DFT results

compound	symmetry	theory	mean Bader basin volume V_Bader of Li [Å^3]	mean Bader basin volume V_Bader of N [Å^3]	mean Bader basin volume V_Bader of H [Å^3]	mean Bader basin volume V_Bader of I [Å^3]
Li3(NH2)2I	Cmc21, no. 36	r2SCAN meta-GGA	3.6	20.4	4.9	54.7